Rb2TeO3 [C2/m]
functional: DFT-r2SCAN
volume of the unit cell: 561.8 Å³
number of formula units Z: 4